Compound; Space group; Theory; Result
rhombohedral Sb₄Se₃; R-3m; r2SCAN+rVV10; "opaque-surface solar absorptance α_sol 44 %; T_lum (film thickness 10 nm) 11 %; width of the energy range where the principal components of Re ε differ in sign 0.00 eV; interband ε_2 averaged over 800–2500 nm 22"
Ba6Pb2NF; Fm-3m; r2SCAN+rVV10; "opaque-surface solar absorptance α_sol 60 %; T_lum (film thickness 10 nm) 35 %; interband ε_2 averaged over 800–2500 nm 13"
hexagonal ordered Sr₀.₅Ca₀.₅GaSn; P6₃/mmc; DFT-r2SCAN; "opaque-surface solar absorptance α_sol 48 %; T_lum (film thickness 10 nm) 14 %; width of the energy range where the principal components of Re ε differ in sign 0.00 eV; interband ε_2 averaged over 800–2500 nm 6.9"